Computed values

Task: estimate the PBEsol result for Zn3MgSe3Te (Pmm2).
Answer: lowest q = 0 optical phonon frequency ν_opt (minus sign if imaginary) 46.93 cm-1

Task: estimate the r2SCAN result for Ni3Fe7 (P4/mmm).
Answer: magnetization M 2.15 μB per atom
In experiments on Fe0.7Ni0.3 (alloy, fcc, Fm-3m), the saturation moment per atom is 1.16 μB (powder, 5 K, 5 μm single-crystal particles, magnetization curve extrapolation).

Task: estimate the r2SCAN with HSE06 band edges result for a substitutional vanadium impurity at the tin site in kesterite SnBeCu2Se4 (in the growth limit that most favours this defect).
Answer: formation energy with the Fermi level at midgap 1.15 eV

Task: estimate the HSE06 result for CaCrTiP3O12 (R3c).
Answer: clamped-ion dielectric permittivity ε(∞) 3.10, refractive index 1.76, optical birefringence 0.023, electronic zero-frequency reflectivity R(0) 0.076 and electronic dipole polarizability 22.4 Å³ per formula unit

Q: What does r2SCAN give for AgPd4Sc (C2/m)?
A: The real part of the dielectric constant at a wavelength of 633 nm is 4.0 and the Im(ε) at 633 nm is 26.

Task: estimate the TASK result for BaNiZnBr6 (P312).
Answer: magnetization M 0.22 μB per atom

Task: estimate the r2SCAN+rVV10 with HSE06 band edges result for a substitutional oxygen impurity at the selenium site (O_Se) in alpha-tin selenide (in the growth limit that most favours this defect).
Answer: formation energy in the 0 charge state with the Fermi level at the valence band maximum 0.80 eV and formation energy in the -2 charge state with the Fermi level at the valence band maximum 3.39 eV

Task: estimate the r2SCAN result for Al2In4P3As3 (R3).
Answer: calculated largest spacing between adjacent energy levels near the Fermi level 1.082 eV and calculated energy gap between occupied and unoccupied states 1.082 eV

Task: estimate the r2SCAN result for SnGa6AgCa2 (P-4m2).
Answer: N(EF) 0.21 per eV per atom

Task: estimate the HSE06 result for Ni8Pd2CoMn (P-1) (biaxially strained by +1.6% in the (001) plane).
Answer: calculated electronic band gap 0.00 eV

Q: What does r2SCAN+rVV10 give for a (101)-oriented CuLaBaSe3 surface (Pnma) (Cu-terminated, with half a plane of Se and Se beneath)?
A: The perpendicular relaxation of the outermost copper atoms away from the slab's central plane is -0.51 Å.

Task: estimate the r2SCAN result for B33 PtHf (Cmcm).
Answer: vibrational Helmholtz free energy at 50 K 20 meV atom⁻¹, vibrational Helmholtz free energy at 100 K 14 meV atom⁻¹, vibrational Helmholtz free energy at 200 K -12 meV atom⁻¹, vibrational Helmholtz free energy at 298 K -50 meV atom⁻¹, vibrational Helmholtz free energy at 600 K -210 meV atom⁻¹ and vibrational Helmholtz free energy at 1000 K -482 meV atom⁻¹